{"compound": "WMo3N2", "space_group": "Imm2, No. 44", "method": "PET-OMat-S (machine-learned potential)", "conventional cell volume [Å³]": 147.0, "number of formula units Z": 2, "volume per atom [Å³]": 12.25}
{"compound": "Y3In", "space_group": "Pm-3m", "method": "r²SCAN", "volume of the unit cell (4 atoms) [Å³]": 116.0}
{"compound": "TaPt2Cu", "space_group": "Pmmm, No. 47", "method": "HSE", "volume of the unit cell (Z = 1) [Å³]": 59.43}
{"compound": "RbKAsP2", "space_group": "Fmmm, No. 69", "method": "r²SCAN+rVV10", "conventional cell volume (40 atoms) [Å³]": 1234, "volume per atom [Å³]": 30.84}
{"compound": "Ta2O5", "space_group": "Cmmm, No. 65", "method": "PET-MAD-S 1.6+D3(BJ) (machine-learned potential)", "unit cell volume (14 atoms) [Å³]": 192.1, "volume per atom [Å³]": 13.72}
{"compound": "YCu3Zn", "space_group": "I4mm, No. 107", "method": "r²SCAN", "unit cell volume (10 atoms) [Å³]": 161.2}
{"compound": "FeCoPdMn", "space_group": "I-4m2, No. 119", "method": "GGA-PBEsol", "volume of the conventional unit cell (8 atoms) [Å³]": 96.52}
{"compound": "Sc3Pt2Mg", "space_group": "P4/mmm", "method": "vdW-DF-C09", "cell volume (Z = 1) [Å³]": 111.8, "volume per atom [Å³]": 18.63}
{"compound": "CsPbFBr2", "space_group": "P4/mmm", "method": "LDA", "conventional cell volume [Å³]": 160.8, "number of atoms in the cell": 5}
{"compound": "CdZnSe2", "space_group": "Amm2, No. 38", "method": "GGA-PBEsol", "volume of the unit cell [Å³]": 176.4, "number of formula units Z": 2, "volume per atom [Å³]": 22.05}
{"compound": "CoTe", "space_group": "P63/mmc, No. 194", "method": "PET-OMat-S (machine-learned potential)", "unit cell volume (4 atoms) [Å³]": 69.96}
{"compound": "In2AsAlN4", "space_group": "Pm, No. 6", "method": "GGA-PBE", "cell volume [Å³]": 117.1, "number of formula units Z": 1, "volume per atom [Å³]": 14.64}
{"compound": "VWCS", "space_group": "R3m, No. 160", "method": "LAK", "volume of the unit cell (hexagonal axes) [Å³]": 153.7, "number of atoms in the cell": 12}
{"compound": "K2BaHgAs2", "space_group": "Pmc21, No. 26", "method": "r²SCAN+rVV10", "conventional cell volume [Å³]": 372.0, "number of formula units Z": 2, "volume per atom [Å³]": 31.00}
{"compound": "PdS", "space_group": "P42/mmc", "method": "r²SCAN", "conventional cell volume [Å³]": 75.36, "number of atoms in the cell": 4}
{"compound": "SnGe3", "space_group": "R3m, No. 160", "method": "PET-MAD-S 1.6 (machine-learned potential)", "volume of the unit cell (hexagonal axes) [Å³]": 313.6, "number of atoms in the cell": 12, "volume per atom [Å³]": 26.13}
{"compound": "Zr2CuAs", "space_group": "P21/m, No. 11", "method": "r²SCAN", "unit cell volume [Å³]": 144.2, "number of formula units Z": 2, "volume per atom [Å³]": 18.03}
{"compound": "Cd5Se3Te2", "space_group": "Imm2, No. 44", "method": "r²SCAN", "cell volume V [Å³]": 625.9, "number of formula units Z": 2, "volume per atom [Å³]": 31.30}
{"compound": "P2O3", "space_group": "R3m, No. 160", "method": "rVV10", "unit-cell volume (hexagonal axes) [Å³]": 253.6, "number of formula units Z": 3}
{"compound": "Ca4Sn9Te13", "space_group": "I4/m, No. 87", "method": "r²SCAN", "unit cell volume (52 atoms) [Å³]": 1698, "volume per atom [Å³]": 32.66}
{"compound": "columbite TiO2", "method": "MACE-MPA-0 (machine-learned potential)", "volume of the unit cell (Z = 4) [Å³]": 126.9, "volume per atom [Å³]": 10.57}
{"compound": "GaCl3", "space_group": "C2/m, No. 12", "method": "r²SCAN0", "cell volume [Å³]": 497.0, "number of atoms in the cell": 16}
{"compound": "LuTh2SbO4", "space_group": "P4/mmm", "method": "r²SCAN", "cell volume V [Å³]": 141.2, "number of atoms in the cell": 8, "volume per atom [Å³]": 17.65}
{"compound": "CsV6Sn2Sb4", "space_group": "C2/m", "method": "r²SCAN+rVV10", "unit cell volume (Z = 2) [Å³]": 614.4, "volume per atom [Å³]": 23.63}
{"compound": "SrCu2S2", "space_group": "I4/mmm", "method": "r²SCAN+rVV10", "cell volume [Å³]": 175.3, "number of formula units Z": 2}
{"compound": "KHgF3", "space_group": "Pmma, No. 51", "method": "r²SCAN", "volume of the unit cell (10 atoms) [Å³]": 165.0}
{"compound": "Ni2Bi3", "space_group": "P63/mmc, No. 194", "method": "r²SCAN", "unit cell volume (10 atoms) [Å³]": 225.4, "volume per atom [Å³]": 22.54}
{"compound": "CaVAs2O8", "space_group": "C2/m, No. 12", "method": "GGA-PBEsol", "unit cell volume [Å³]": 305.8, "number of atoms in the cell": 24}
{"compound": "Y2VNiO6", "space_group": "R-3, No. 148", "method": "GGA-PBEsol", "remark": "doubtful", "unit cell volume (hexagonal axes) [Å³]": 323.9, "number of atoms in the cell": 30, "volume per atom [Å³]": 10.80}
{"compound": "ZnCdSn2O6", "space_group": "Cm, No. 8", "method": "MACE-MPA-0 (machine-learned potential)", "cell volume (20 atoms) [Å³]": 271.6}
{"compound": "InGaN2", "space_group": "P-4m2, No. 115", "method": "GGA-PBE", "volume of the unit cell [Å³]": 55.05, "number of formula units Z": 1}
{"compound": "La4CoBi2", "space_group": "Cmmm, No. 65", "method": "HSE12", "cell volume V [Å³]": 430.9, "number of atoms in the cell": 14}